DFT results

| Compound | Symmetry | Theory | Result |
|---|---|---|---|
| MnMo2O7 | R-3m | r2SCAN+U | density ρ 2.71 g/cc; energy above the convex hull of competing phases 38 meV atom⁻¹ |
| MnCr2O5 | Cc | r2SCAN+U | density ρ 5.06 g/cc; energy above the convex hull of competing phases 28 meV atom⁻¹ |
| Rb3LaF6 | P-3m1 | r²SCAN | density ρ 4.09 g/cc; energy above the convex hull of competing phases 50 meV atom⁻¹; energy of cohesion 4.65 eV/atom |
| Rb3Tl7S5 | P1 | PBEsol | density ρ 6.68 g/cc |
| rhodium oxyhydroxide | R3m | r²SCAN | density ρ 6.08 g/cc; energy of cohesion 4.34 eV/atom |
| Ba2ZnTeO6 | R-3m | r²SCAN | density ρ 6.63 g/cc; energy above the convex hull of competing phases -41 meV atom⁻¹; energy of cohesion 4.69 eV/atom |
| OsAsPo | P21/c | r²SCAN | density ρ 12.25 g/cc; energy above the convex hull of competing phases 70 meV atom⁻¹; energy of cohesion 4.47 eV/atom |
| Mn2ZnAs2 | P2/m | r²SCAN | density ρ 5.30 g/cc; energy above the convex hull of competing phases 54 meV atom⁻¹; energy of cohesion 3.04 eV/atom |
| lanthanum magnesium titanate | P21/c | PBE | density ρ 5.92 g/cc; energy above the convex hull of competing phases 8 meV atom⁻¹; energy of cohesion 6.65 eV/atom |
| NaGe2N3 | Cmc21 | r²SCAN | density ρ 4.78 g/cc; energy of cohesion 4.21 eV/atom |
| AuSb7Te | P3m1 | r²SCAN | density ρ 7.46 g/cc; energy of cohesion 2.60 eV/atom; N(EF) 0.356 per eV per atom |
| YO(OH) | P63mc | r2SCAN+rVV10 | density ρ 4.77 g/cc; energy above the convex hull of competing phases 171 meV atom⁻¹; energy of cohesion 5.84 eV/atom |